Calculated properties

CuAl(10-1) [C2/m] contact to Cu3AsS4(110) [Pmn21]
functional: r²SCAN+rVV10 with HSE06 band edges
remark: this method failed a lab check: a barrier's change between two metals on one substrate
electron barrier: 0.461 eV
hole barrier: 0.508 eV